{"formula": "SrMgSi", "sg": "Pnma", "case": "V on Mg's site, in the growth that favours it most", "xc": "r2SCAN with HSE06 band edges", "formation energy with Fermi level in mid gap [eV]": 1.33}
{"formula": "Ti3Si", "sg": "I4/mmm", "case": "lattice fixed to that of Ti3Ge", "xc": "PET-OMat-S (machine-learned potential)", "lowest optical phonon at the zone centre (negative if imaginary) [cm⁻¹]": 145.3}
{"formula": "MgAs4", "sg": "P41212", "xc": "r2SCAN", "nearest neighbours (As–As) [Å]": 2.42, "nearest neighbours (Mg–As) [Å]": 2.73}
{"formula": "hexagonal yttrium indium oxide", "sg": "P63cm", "xc": "r2SCAN", "bulk modulus [GPa]": 158}
{"formula": "Sr4CrV3O12", "sg": "Cmmm", "xc": "PBEsol+U, on the structure from r2SCAN+U, of the electrons alone, at long wavelengths", "refractive index": 3.167, "birefringence": 0.708}
{"formula": "WRhPdPt", "sg": "P4mm", "xc": "r2SCAN", "interband ε2 (3 eV)": 20, "interband ε2 (5 eV)": 7.3}
{"formula": "CaRh2B2", "sg": "Fddd", "case": "neutral B vacancy, 30-atom cell, from the pure elements", "xc": "PBEsol", "formation energy [eV]": 1.7}
{"formula": "cadmium aluminate", "sg": "P-42m", "case": "lattice fixed to that of CdGa2O4", "xc": "HSE06", "mean distance to the nearest neighbour [Å]": 1.869, "mean distance from the Al site to its 4 nearest neighbours [Å]": 1.804}